Computed values

ZnSc2O4 [Fd-3m] by r2SCAN => cell volume 664.7 Å³, number of formula units Z 8, volume per atom 11.87 Å³
HfTiN2 [P4/mmm] by PBEsol => cell volume 41.79 Å³, number of atoms in the cell 4, volume per atom 10.45 Å³
InAl2N3 [Cmc2_1] by HSEsol => cell volume (24 atoms) 278.9 Å³
MoPAs [Cmc21] by PBEsol => cell volume (Z = 4) 185.7 Å³
InCoS2 [P6_3/mmc] by r2SCAN => cell volume (Z = 2) 147.7 Å³
YNi3B4O12 [R32] by PBE+U => cell volume (hexagonal axes, Z = 3) 606.6 Å³, volume per atom 10.11 Å³
Pt3Sn4 [C2/m] by SG4 => cell volume 285.3 Å³, number of atoms in the cell 14
Zr5AgIn3 [P6_3/mcm] by r2SCAN => cell volume 395.1 Å³, number of atoms in the cell 18, volume per atom 21.95 Å³
Sc3Ru2Au [P4/mmm] by r²SCAN+rVV10 => cell volume 102.1 Å³, number of formula units Z 1
FeNi12In3 [P4/mmm] by r2SCAN => cell volume 195.2 Å³, number of atoms in the cell 16
vanadium monoxide (VO) [R-3m] by HSE06 => cell volume (hexagonal axes) 189.5 Å³, number of formula units Z 9
NiZn3 [P6_3/mmc] by r2SCAN => cell volume 100.6 Å³, number of formula units Z 2
zirconium trichloride (ZrCl3) [Pmmn] by PBE0 => cell volume (16 atoms) 539.8 Å³
Cd2SSe [P4/mmm] by PET-OMAD-S (machine-learned potential) => cell volume 84.32 Å³, number of atoms in the cell 4
BaRuP [P4/nmm] by r2SCAN => cell volume 164.7 Å³, number of atoms in the cell 6
Sc4CoNi3 [P4/mmm] by r2SCAN => cell volume (8 atoms) 124.7 Å³
RhPS [P213] by PBE => cell volume (Z = 4) 183.6 Å³
germanium monoxide (GeO) [P6_3mc] by rVV10 => cell volume (Z = 4) 133.2 Å³, volume per atom 16.66 Å³
MgLuPt2Al2 [P-3m1] by MACE-MPA-0 (machine-learned potential) => cell volume 106.2 Å³, number of formula units Z 1
potassium tellurate (K2TeO4) [I4/mmm] by MACE-MPA-0 (machine-learned potential) => cell volume 225.6 Å³, number of formula units Z 2, volume per atom 16.12 Å³
zinc metastannate (ZnSnO3) [C2/m] by PBE => cell volume (Z = 4) 284.7 Å³
RbMn3Sb5 [P6/mmm] by r²SCAN+rVV10 => cell volume 234.5 Å³, number of formula units Z 1
Cd2Hg2SSeTe2 [Pmm2] by PET-OMat-S (machine-learned potential) => cell volume 259.3 Å³, number of formula units Z 1
BaAl3 [P6_3/mmc] by r2SCAN => cell volume (8 atoms) 219.6 Å³, volume per atom 27.45 Å³